Within r2SCAN, TiTaS2 [P-6m2] is found to have a unit cell volume (4 atoms) of 60.20 Å³ and a volume per atom of 15.05 Å³.

cubic HfO2 [Fm-3m] was studied in PBE, where its volume of the conventional unit cell equals 129.3 Å³, its number of atoms in the cell equals 12 and its volume per atom equals 10.78 Å³.